Crystal  Symmetry  System  Method  Remark  Result  measured
TiSe  P63/mmc  uniaxial strain ∥ [0001]: +0.5%  PBEsol  -  lowest zone-centre optic mode frequency (negative when imaginary) 174.1 cm^-1  -
AlNiGd  P-62m  -  SevenNet-0 (machine-learned potential)  -  lowest zone-centre optic mode frequency (negative when imaginary) 78.06 cm^-1  -
SrTa2Pt2  I4/mmm  -  PBEsol  -  lowest zone-centre optic mode frequency (negative when imaginary) 102.7 cm^-1; 300 K lattice-scattering resistivity in the basal plane 18.48 μΩ·cm; ρ_ph(300 K) along c 16.62 μΩ·cm; λ 0.272; average distance an electron travels between collisions at 300 K 9.778 nm  -
infinite-layer NiLaO2  -  -  r²SCAN  doubtful  lowest zone-centre optic mode frequency (negative when imaginary) 73.78 cm^-1  -
AlNaO2  I-42d  in the unit cell of NaGaO2  PBEsol  -  lowest zone-centre optic mode frequency (negative when imaginary) 106.2 cm^-1; orientationally averaged electronic relative permittivity ε_r,∞ 2.698; long-wavelength index of refraction (isotropic average) 1.643; Δn (n_e − n_o) 0.022  unstrained AlNaO2 (Pna21): refractive index 1.566 (at 589 nm)
PdCuBa2Ge6  Amm2  -  MACE-MPA-0 (machine-learned potential)  -  lowest zone-centre optic mode frequency (negative when imaginary) 62.03 cm^-1  -
Mg2Si  Fm-3m  uniaxial strain ∥ [111]: +1.6%  PBEsol  -  lowest zone-centre optic mode frequency (negative when imaginary) 255.0 cm^-1  -
Ag2SrBaP2  P-3m1  -3.6% (0001) biaxial strain, out-of-plane dimension fixed  r²SCAN  -  lowest zone-centre optic mode frequency (negative when imaginary) 84.49 cm^-1  -
Ag4EuSb2  R-3m  -  PBEsol  -  lowest zone-centre optic mode frequency (negative when imaginary) 55.12 cm^-1  -
CuCs2Cl  Cmcm  in the unit cell of Cs2AgCl  r²SCAN  -  lowest zone-centre optic mode frequency (negative when imaginary) 15.92 cm^-1  -
ordered Cs0.5K0.5Br  R-3m  at p = 3 GPa  PBEsol  -  lowest zone-centre optic mode frequency (negative when imaginary) 78.48 cm^-1  -
AgCu7  Fm-3m  -  HSE06  -  lowest zone-centre optic mode frequency (negative when imaginary) 86.02 cm^-1  -